First-principles data

* Hf₂Ta₃As₄ in Cm, #8: r²SCAN unit cell volume (Z = 2) 355.7 Å³